DFT results

| crystal | symmetry | method | result | experimental value |
|---|---|---|---|---|
| monoclinic Au1 Bi1 Se3 Sr1 | P21/m, monoclinic | r2SCAN+rVV10 | energy above hull 68 meV/atom; cohesive energy 3.66 eV/atom; states at Fermi level 0.08 per eV per atom; unenhanced Sommerfeld coefficient 1.14 mJ/(mol K²); density 7.79 g/cm³; formation energy with spin-orbit coupling -0.883 eV/atom | - |
| cubic Ca1 Mg1 Pt4 | F-43m, cubic | r²SCAN | energy above hull 59 meV/atom; cohesive energy 5.23 eV/atom; states at Fermi level 1.00 per eV per atom; unenhanced Sommerfeld coefficient 14.16 mJ/(mol K²); density 13.05 g/cm³; formation energy with spin-orbit coupling -0.800 eV/atom | - |
| tetragonal Cu12 Ni1 Pd3 | P4/mmm, tetragonal | r²SCAN | energy above hull 13 meV/atom; cohesive energy 4.04 eV/atom; states at Fermi level 0.42 per eV per atom; unenhanced Sommerfeld coefficient 15.8 mJ/(mol K²); density 9.80 g/cm³ | - |
| BaCa2LaTe4 | P2/m | r2SCAN+rVV10 | energy above hull 53 meV/atom; cohesive energy 4.51 eV/atom; states at Fermi level 0.32 per eV per atom; unenhanced Sommerfeld coefficient 6.00 mJ/(mol K²); density 5.18 g/cm³; formation energy with spin-orbit coupling -1.892 eV/atom | - |
| monoclinic B4 Pt5 Sr2 | C2/m, monoclinic | r²SCAN | energy above hull 77 meV/atom; cohesive energy 5.78 eV/atom; states at Fermi level 0.22 per eV per atom; unenhanced Sommerfeld coefficient 5.6 mJ/(mol K²); density 11.65 g/cm³; formation energy with spin-orbit coupling -0.600 eV/atom | - |
| cubic Be13 La1 | Fm-3c, cubic | r²SCAN | energy above hull 0.0 meV/atom; cohesive energy 3.95 eV/atom; states at Fermi level 0.20 per eV per atom; unenhanced Sommerfeld coefficient 6.4 mJ/(mol K²); density 3.02 g/cm³ | Sommerfeld coefficient = 7.8 mJ/(mol K²), density = 2.98 g/cm³ (X-ray density) |
| orthorhombic Co1 Hf3 Mn2 | Pmmm, orthorhombic | r²SCAN | energy above hull 96 meV/atom; cohesive energy 5.18 eV/atom; states at Fermi level 0.61 per eV per atom; unenhanced Sommerfeld coefficient 8.58 mJ/(mol K²); density 12.04 g/cm³; formation energy with spin-orbit coupling -0.148 eV/atom | - |
| orthorhombic Ga1 V5 | Cmmm, orthorhombic | r²SCAN | energy above hull 74 meV/atom; cohesive energy 4.48 eV/atom; states at Fermi level 0.90 per eV per atom; unenhanced Sommerfeld coefficient 12.72 mJ/(mol K²); density 6.54 g/cm³ | - |